Simulation summary

At the SCAN level, ZrGe (Cmcm) shows a volume of the unit cell (8 atoms) of 148.9 Å³ and a volume per atom of 18.61 Å³.